Simulation summary

PET-OMAD-S (machine-learned potential) predicts that LaRu2Ge2 (I4/mmm) (in the unit cell of LaCo2Ge2) has a lowest optical-branch frequency at the BZ center (negative for an imaginary mode) of 118.5 1/cm. HSE06+D3 gives Cu2BeGeTe4 (I-4) a formation enthalpy of -0.21 eV per atom. r2SCAN + spin-orbit coupling gives electrons in NaHF2 (I4/mcm) a S (600 K, doping 1e+18 cm⁻³) of -510 μV K⁻¹, a S (600 K, doping 1e+19 cm⁻³) of -314 μV K⁻¹ and a S (600 K, doping 1e+20 cm⁻³) of -136 μV K⁻¹. r2SCAN gives La6RuAu2O (P21/c) a shortest La–O bond length of 2.63 angstrom, a shortest La–Ru bond length of 2.79 angstrom and a shortest La–Au bond length of 3.09 angstrom. r2SCAN + spin-orbit coupling predicts that hole transport in RbLuSe2 (R-3m) has a peak τ-scaled power factor σS²/τ at 300 K of 4.3 ×10¹⁰ W/(m K² s), a peak τ-scaled power factor σS²/τ at 600 K of 11 ×10¹⁰ W/(m K² s) and a peak τ-scaled power factor σS²/τ at 900 K of 20 ×10¹⁰ W/(m K² s). PBEsol predicts that AuBO2 (Cc) has a K0 of 27 GPa. PBEsol predicts that HgZn3S3Se (R3m) has a lowest optical-branch frequency at the BZ center (negative for an imaginary mode) of 44.55 1/cm. PBEsol gives Cs3H2F (Cmmm) an average electron effective mass of 0.48 m0. r2SCAN + spin-orbit coupling predicts that Ag2SiTe2Se (Cmc21) (remark: The undoped crystal's own electrons and holes change the coefficient by 10 μV/K or more up to 10¹⁸ per cm³ at 600 K and up to 10¹⁹ at 900 K, and the second set's often at heavier doping and lower temperature too. Those values hang on the gap, and on giving electrons and holes the same relaxation time. r2SCAN usually makes a gap too narrow. HSE06 gives these bands a gap of 1.03 eV) has an undoped electrical conductivity over relaxation time along the a axis at 600 K of 0.0079 ×10¹⁸ per Ω m s, an undoped electrical conductivity over relaxation time along the a axis at 900 K of 0.10 ×10¹⁸ per Ω m s, an intrinsic b-axis conductivity normalised by the relaxation time τ at 600 K of 0.0051 ×10¹⁸ per Ω m s, an intrinsic b-axis conductivity normalised by the relaxation time τ at 900 K of 0.065 ×10¹⁸ per Ω m s, an intrinsic c-axis conductivity normalised by the relaxation time τ at 600 K of 0.013 ×10¹⁸ per Ω m s and an intrinsic c-axis conductivity normalised by the relaxation time τ at 900 K of 0.15 ×10¹⁸ per Ω m s. r2SCAN predicts that La2Ir4ZnAs3 (P-4m2) has a Vzz at the La nucleus of 2.57 ×10²¹ V/m², an asymmetry parameter of the electric field gradient at La of 0.37, a size of the La NMR quadrupolar coupling CQ of 12.8 MHz, a highest La NQR frequency of 2.70 MHz and an asymmetry parameter of the electric field gradient at Zn of 0.00. r2SCAN gives Pt on amorphous ZrO2 (remark: a learned potential made the glass) a vacuum work function of the electrode cleaved from the insulator of 5.36 eV and a work per unit area to separate the interface without relaxation of 1.41 J/m². r2SCAN+rVV10 with HSE06 band edges gives orthorhombic Bi2S3(100) covered by cubic GaAs(110) a valence band step from Bi2S3 to GaAs of 1.55 eV and a conduction band step from Bi2S3 to GaAs of 1.23 eV. r2SCAN predicts that BaCa(BO3)F (barium calcium borate fluoride) (Cm) has a F 2p PDOS per atom integrated over occupied states of 5.8 and a normalized first moment of the occupied F 2p projected density of states about the VBM of -3.85 eV. r2SCAN predicts that GdTi2Ir2 (I4/mmm) has a magnetic moment per atom of 1.61 Bohr magnetons per atom. r2SCAN with hybrid band edges gives a film of a-AlO0.33N0.78 on 1L WS2 (remark: a learned potential made the glass; this method failed its lab check) a conduction band step from WS2 to AlO0.33N0.78 of 1.183 eV and a valence band step from AlO0.33N0.78 to WS2 of 1.091 eV. r2SCAN gives As migration by the interstitial mechanism in In2O3 (bixbyite, charge +3) (remark: this method missed its lab check) a migration barrier in all three dimensions of 1.62 eV. r2SCAN with HSE06 band edges gives substitutional Cl on the O site (ClO) in Ba2Ti4O9F2 (C2/m) (2a site (0, 0, 0), most favorable growth conditions for the defect) (remark: further charges may be stable) a formation energy at the VBM for charge state 0 of 2.40 eV. r2SCAN gives Mg3Ag2Ga2 (Immm) a K0 of 66 GPa. r2SCAN predicts that Mn3Zn10 (Fmm2) has a density of states at the Fermi level of 0.30 per eV per atom. HSE06+BSE predicts that SrLa2SnO6 (R-3) (remark: doubtful) has an exciton binding energy (lowest direct state) of 0.844 eV, a spectral position of the lowest-energy bright exciton of 5.011 eV and a refractive index at λ = 589 nm from the Bethe–Salpeter equation of 2.014. PET-OMat-S (machine-learned potential) gives ZrTaGaC (P-6m2) a K0 of 149 GPa. r2SCAN predicts that Bi2GeO5 (Cmc21) has a modulus of elasticity in shear of 45 GPa and a modulus of elasticity in tension of 110 GPa. r2SCAN predicts that Hf3TaAl8 (R3m) has an elastic constant C11 of 269 GPa, an elastic constant C12 of 65.1 GPa, an elastic constant C13 of 71.2 GPa, an elastic constant C33 of 262 GPa, an elastic constant C44 of 108 GPa and an elastic constant C14 of 9.0 GPa. r2SCAN+U shifted to the HSE06 gap gives TiF3 (Cmmm) a calculated energy difference ΔE (absorption onset minus band gap) of 0.41 eV, a direct-transition absorption onset at α = 10 × 10⁴ cm⁻¹ of 3.92 eV, a direct optical absorption coefficient α at λ = 589 nm of 0.00 per μm and a theoretical maximum power conversion efficiency of a 0.5 μm thick solar cell from direct absorption of 2.4 %. r2SCAN predicts that the dilute limit of Cu doping in Co3Ir2 (C2/m) has a solution energy of Cu relative to its pure element of 0.11 eV, a Cu dissolution enthalpy under solute-saturated conditions of 0.11 eV, a relaxation volume of the Cu solute of -2.9 Å^3 and a heat of solution at saturation minus that from the element of 0.00 eV. r2SCAN+U+rVV10 gives Na3MnBr6 (C2/c) a formation energy relative to the convex hull of 63 meV/atom and a mass density of 3.54 g/cm^3. r2SCAN predicts that Be2PN3 (Cmc21) (+0.75% uniaxial strain along [001]) has a lowest optical-branch frequency at the BZ center (negative for an imaginary mode) of 330.9 1/cm, an ε∞ (isotropic average) of 4.354 and a directionally averaged long-wavelength refractive index of 2.087. HSE06 with spin-orbit coupling where it matters, at 300 K predicts that MoSeS (molybdenum sulfoselenide) (P-3m1) has a HSE06 electron DOS mass of 2.23 m0. HSE06 gives substitutional Si on the Ga site (SiGa) in CuCdGaS3 (Cm) a (0/+) thermodynamic transition level above the valence band edge of 1.39 eV and a (0/+) thermodynamic transition level below the conduction band edge of 0.02 eV. r2SCANh gives BaWON2 (Pna21) (remark: without LO-TO splitting) a highest phonon wavenumber at q = 0 (without LO–TO splitting) of 1033 1/cm. r2SCAN+rVV10 gives the (11-23) face of Cd5SeS4 (R3m) a specific surface energy of 0.66 J/m². r2SCAN predicts that Mg3Rh4As (Im-3m) has a formation enthalpy of -0.59 eV per atom.